Crystal & Symmetry & Method & Result \\
\hline
CuBC4N4 & P-43m & DFT-r2SCAN & unit cell volume 156.3 Å³; number of atoms in the cell 10 \\
V$_{2}$CAs MAX phase & - & OFR2 & unit cell volume (8 atoms) 93.52 Å³ \\